Calculations on SrCu(SeO4)2 [P-1] with DFT-r2SCAN yield a Se–O nearest-neighbor distance of 1.63 angstrom, a Cu–O nearest-neighbor distance of 1.97 angstrom and a Sr–O nearest-neighbor distance of 2.78 angstrom.
Calculations on tetragonal intermetallic ScZr2Pd [I4/mmm] with DFT-r2SCAN yield a Sc–Pd nearest-neighbor distance of 2.84 angstrom, a Zr–Pd nearest-neighbor distance of 2.91 angstrom and a nearest-neighbour spacing d(Zr–Zr) of 3.10 angstrom.
Calculations on monoclinic cesium thallium titanium bromide (CsTl2TiBr6) [C2/m] with r2SCAN+U+rVV10 yield a Ti–Br nearest-neighbor distance of 2.58 angstrom, a Tl–Br nearest-neighbor distance of 3.17 angstrom and a Cs–Br nearest-neighbor distance of 3.45 angstrom.
With DFT-r2SCAN, we obtain for orthorhombic magnesium chromium boride (MgCrB14) [Imma] a nearest-neighbour spacing d(B–B) of 1.72 angstrom, a Cr–B nearest-neighbor distance of 2.14 angstrom and a Mg–B nearest-neighbor distance of 2.38 angstrom.
Calculations on tetragonal yttrium nickel aluminum silicide (Y2Ni4AlSi3) [P-4m2] with DFT-r2SCAN yield a Ni–Si nearest-neighbor distance of 2.29 angstrom, a Ni–Al nearest-neighbor distance of 2.37 angstrom and an Y–Ni nearest-neighbor distance of 3.01 angstrom.
With DFT-r2SCAN, we obtain for trigonal rubidium potassium molybdenum oxide (RbK3Mo2O8) [P-3m1] a Mo–O nearest-neighbor distance of 1.76 angstrom, a K–O nearest-neighbor distance of 2.48 angstrom and a Rb–O nearest-neighbor distance of 2.73 angstrom.
With DFT-r2SCAN, we obtain for YIr4Ga6 [P-6m2] an Ir–Ga nearest-neighbor distance of 2.52 angstrom and an Y–Ga nearest-neighbor distance of 3.12 angstrom.
With DFT-r2SCAN, we obtain for orthorhombic intermetallic Pd3Pt [Pmm2] a nearest-neighbour spacing d(Pd–Pd) of 2.74 angstrom and a nearest-neighbour spacing d(Pt–Pt) of 2.75 angstrom.
With DFT-r2SCAN, we obtain for SrCu2AlSe4 [I-42m] an Al–Se nearest-neighbor distance of 2.39 angstrom, a Cu–Se nearest-neighbor distance of 2.49 angstrom and a Sr–Se nearest-neighbor distance of 3.13 angstrom.
With DFT-r2SCAN, we obtain for V3Mo2Al [P4/mmm] a V–Mo nearest-neighbor distance of 2.60 angstrom and a V–Al nearest-neighbor distance of 2.70 angstrom.
Calculations on hexagonal K3SmSi2O7 [P63/mcm] with DFT-r2SCAN yield a Si–O nearest-neighbor distance of 1.62 angstrom, a Sm–O nearest-neighbor distance of 2.30 angstrom and a K–O nearest-neighbor distance of 2.76 angstrom.
With DFT-r2SCAN, we obtain for MgPd2Ag6 [C2/m] a Mg–Pd nearest-neighbor distance of 2.79 angstrom, a nearest-neighbour spacing d(Ag–Ag) of 2.82 angstrom and a Pd–Ag nearest-neighbor distance of 2.84 angstrom.
With r2SCAN+rVV10, we obtain for tetragonal sodium lithium copper bromide (NaLi2CuBr4) [I-42m] a Cu–Br nearest-neighbor distance of 2.45 angstrom, a Li–Br nearest-neighbor distance of 2.53 angstrom and a Na–Br nearest-neighbor distance of 2.78 angstrom.
Calculations on orthorhombic C2H8NO3P [P212121] with r2SCAN+rVV10 yield a H–O nearest-neighbor distance of 1.00 angstrom, a H–N nearest-neighbor distance of 1.04 angstrom, a C–H nearest-neighbor distance of 1.09 angstrom and a P–O nearest-neighbor distance of 1.51 angstrom.
Calculations on tetragonal beryllium sulfide (BeS) [P42/mnm] with DFT-r2SCAN yield a Be–S nearest-neighbor distance of 2.09 angstrom.
Calculations on LiVF4 [P21/c] with r2SCAN+U yield a V–F nearest-neighbor distance of 1.88 angstrom and a Li–F nearest-neighbor distance of 2.03 angstrom.
Calculations on orthorhombic intermetallic HfAu3 [Pmmn] with DFT-r2SCAN yield a nearest-neighbour spacing d(Au–Au) of 2.85 angstrom and a Hf–Au nearest-neighbor distance of 2.87 angstrom.
With r2SCAN+rVV10, we obtain for rhombohedral holmium indium telluride (HoInTe2) [R-3m] a Ho–Te nearest-neighbor distance of 3.07 angstrom and an In–Te nearest-neighbor distance of 3.37 angstrom.
With DFT-r2SCAN, we obtain for hexagonal lanthanum tin iodide (La5Sn3I) [P63/mcm] a La–I nearest-neighbor distance of 3.26 angstrom and a La–Sn nearest-neighbor distance of 3.30 angstrom.
With r2SCAN+U, we obtain for FeHfSbO6 [P42nm] a Sb–O nearest-neighbor distance of 1.98 angstrom, a Fe–O nearest-neighbor distance of 2.03 angstrom and a Hf–O nearest-neighbor distance of 2.06 angstrom.
Calculations on tetragonal intermetallic Ta5Pd2 [I4/mmm] with DFT-r2SCAN yield a Ta–Pd nearest-neighbor distance of 2.71 angstrom and a nearest-neighbour spacing d(Ta–Ta) of 2.85 angstrom.
Calculations on tetragonal intermetallic Ti4RhAg [P4/mmm] with DFT-r2SCAN yield a Ti–Rh nearest-neighbor distance of 2.67 angstrom, a nearest-neighbour spacing d(Ti–Ti) of 2.79 angstrom and a Ti–Ag nearest-neighbor distance of 2.89 angstrom.
With DFT-r2SCAN, we obtain for Ta2VMn [P4/mmm] a Ta–Mn nearest-neighbor distance of 2.69 angstrom and a Ta–V nearest-neighbor distance of 2.69 angstrom.
With DFT-r2SCAN, we obtain for Sr3Pd7Ga2 [R-3m] a Pd–Ga nearest-neighbor distance of 2.51 angstrom, a nearest-neighbour spacing d(Pd–Pd) of 2.80 angstrom, a Sr–Ga nearest-neighbor distance of 3.27 angstrom and a Sr–Pd nearest-neighbor distance of 3.27 angstrom.
Calculations on monoclinic scandium iridium antimonide (Sc4IrSb) [P21/m] with DFT-r2SCAN yield a Sc–Ir nearest-neighbor distance of 2.67 angstrom and a Sc–Sb nearest-neighbor distance of 2.95 angstrom.
Calculations on Cu3Co3Te8 [R-3m] with DFT-r2SCAN yield a Cu–Te nearest-neighbor distance of 2.54 angstrom and a Co–Te nearest-neighbor distance of 2.55 angstrom.
Calculations on orthorhombic manganese ruthenium arsenide (MnRuAs) [Pnma] with DFT-r2SCAN yield a Ru–As nearest-neighbor distance of 2.39 angstrom and a Mn–As nearest-neighbor distance of 2.72 angstrom.
Calculations on Ac6BiO12 [R-3] with DFT-r2SCAN yield a Bi–O nearest-neighbor distance of 2.15 angstrom and an Ac–O nearest-neighbor distance of 2.44 angstrom.
With DFT-r2SCAN, we obtain for RuAl2 [Fddd] a Ru–Al nearest-neighbor distance of 2.57 angstrom.
With DFT-r2SCAN, we obtain for tetragonal NaSr2CmTi4O12 [P-42m] a Ti–O nearest-neighbor distance of 1.93 angstrom, a closest curium–oxygen separation of 2.45 angstrom, a Na–O nearest-neighbor distance of 2.56 angstrom and a Sr–O nearest-neighbor distance of 2.57 angstrom.
Calculations on orthorhombic LaO(NO3) [Pcca] with r2SCAN+rVV10 yield a N–O nearest-neighbor distance of 1.20 angstrom and a La–O nearest-neighbor distance of 2.35 angstrom.
Calculations on La6CoRuIn2 [Fm-3m] with DFT-r2SCAN yield a La–Co nearest-neighbor distance of 2.65 angstrom, a La–Ru nearest-neighbor distance of 2.72 angstrom and a La–In nearest-neighbor distance of 3.80 angstrom.